gallium mononitride (GaN), S substituting for N neighboring Sn substituting for Ga by DFT (r2SCAN) -> binding energy of the complex ((S(N)-Sn(Ga))•• formed from S(N)• + Sn(Ga)•, energy released on pairing) -0.89 eV
hafnium zirconate (HfZrO₄) (Pc), W substituting for Hf neighboring a Zr vacancy, an ordered alloy by hybrid DFT (HSE06) (remark: v_Zr(0) can rearrange into a lower defect; the host may rearrange around v_Zr(0); v_Zr can rearrange into a lower defect; a level of W_Hf–v_Zr may be missing) -> binding energy of the complex (neutral pair from neutral constituents, energy released on pairing) 4.34 eV
monoclinic zirconium(IV) oxide (P2₁/c), C substituting for O neighboring Ta substituting for Zr by hybrid DFT (HSE06) (remark: the host may rearrange around C_O–Ta_Zr(+7); C_O–Ta_Zr(+7) may not be converged; C_O(+6) may not be converged) -> binding energy of the complex (Fermi level at the host's own trapped hole's level, energy released on pairing) -1.03 eV
elemental silicon (Si), substitutional In atom neighboring a Cr interstitial by hybrid DFT (HSE06) -> binding energy of the complex ((In(Si)-Crᵢ)• formed from In(Si)× + Crᵢ•, energy released on pairing) 0.75 eV, binding energy of the complex ((In(Si)-Crᵢ)× formed from In(Si)′ + Crᵢ•, energy released on pairing) 0.55 eV
4H-carborundum, B substituting for Si neighboring a C interstitial by DFT (r2SCAN) -> binding energy of the complex ((B(Si)-Cᵢ)• formed from B(Si)′ + Cᵢ••, energy released on pairing) 3.91 eV, binding energy of the complex ((B(Si)-Cᵢ)× formed from B(Si)′ + Cᵢ•, energy released on pairing) 3.16 eV, binding energy of the complex ((B(Si)-Cᵢ)′ formed from B(Si)′ + Cᵢ×, energy released on pairing) 1.98 eV
indium gallium zinc oxide (InGaZnO₄) (P2/m), Li substituting for Zn neighboring a Ga vacancy, an ordered alloy by hybrid DFT (HSE06) (remark: the host may rearrange around Li_Zn–v_Ga(+2); Li_Zn–v_Ga can rearrange into a lower defect; the host may rearrange around v_Ga(0); v_Ga can rearrange into a lower defect) -> binding energy of the complex ((Li(Zn)-V(Ga))•• formed from Li(Zn)• + V(Ga)× + h⁺, energy released on pairing) 2.81 eV
alpha-quartz germanium(IV) oxide, N substituting for O neighboring a H interstitial by PBE0 -> binding energy of the complex ((N(O)-Hᵢ)•• formed from N(O)• + Hᵢ•, energy released on pairing) -0.68 eV, binding energy of the complex ((N(O)-Hᵢ)• formed from N(O)× + Hᵢ•, energy released on pairing) 0.68 eV, binding energy of the complex ((N(O)-Hᵢ)× formed from N(O)′ + Hᵢ•, energy released on pairing) 2.82 eV